- MgNiGe₂O₆ (space group C2/c, no. 15): DFT-HSE06 sizes of the largest moments within atomic spheres (Ni) 1.73 μB
- Na₂CaFeO₄ (space group I4̄, no. 82): DFT-HSE06 sizes of the largest moments within atomic spheres (Fe) 3.03 μB, sizes of the largest moments within atomic spheres (O) 0.12 μB
- Mg4MnO5 (space group C2/m): DFT-HSE06 sizes of the largest moments within atomic spheres (Mn) 4.22 μB
- Na₄Y₃MoO₈ (space group R3̄m, no. 166): DFT-HSE06 sizes of the largest moments within atomic spheres (Mo) 1.81 μB